Calculated properties

Ga_Cd in ordered Mg₀.₇₅Cd₀.₂₅O in Cmmm (sublattice concentration 1/4) was studied in DFT-PBEsol, where its substitution energy equals 0.1 eV.